Simulation summary

r2SCAN with HSE06's shift predicts that glassy TiO2-doped SiO2 (7 mol% TiO2) (remark: a learned potential made the glass) has a refractive index n at λ = 633 nm of 1.479.
r2SCAN with HSE06's shift gives melt-quenched amorphous B-H-N (30 at.% H and 27 at.% N, balance B, 2.489 g/cc) (remark: a learned potential made the glass; this method failed a lab check: refractive index) a refractive index n at λ = 633 nm of 2.449.
r2SCAN with HSE06's shift predicts that melt-quenched amorphous Zn₀.₄₆In₀.₃₄Zr₀.₂O₁.₃₇ (remark: a learned potential made the glass) has a refractive index n at λ = 633 nm of 2.078.
r2SCAN with HSE06's shift gives melt-quenched amorphous In₀.₅₄Zn₀.₃₃Ga₀.₁₃O₁.₃₃ (remark: a learned potential made the glass) a refractive index n at λ = 633 nm of 2.115.